Calculated properties

Within HSEsol, BaBeS2 in No. 122 is found to have a volume of the unit cell of 338.7 Å³ and a number of atoms in the cell of 16.
hexagonal close-packed Zr was studied in TPSS, where its conventional cell volume equals 46.08 Å³ and its number of atoms in the cell equals 2.
Within r2SCAN, ScNi in No. 63 is found to have a unit cell volume of 130.5 Å³ and a number of formula units Z of 4.
Ba2Ca2As2O in No. 139 was studied in r2SCAN-L, where its cell volume V equals 374.1 Å³ and its number of atoms in the cell equals 14.
Within AM05, Hf4AlPC2 in No. 187 is found to have a unit cell volume (8 atoms) of 123.9 Å³.
Nb5Si3N in P63/mcm was studied in r2SCAN, where its volume of the unit cell equals 261.7 Å³ and its number of formula units Z equals 2.
Within r2SCAN, Fe4Pd6ZnAg in No. 139 is found to have a volume of the unit cell of 339.9 Å³ and a number of atoms in the cell of 24.
Within r2SCAN, AlGaN2 in No. 115 is found to have a unit-cell volume of 87.15 Å³, a number of formula units Z of 2 and a volume per atom of 10.89 Å³.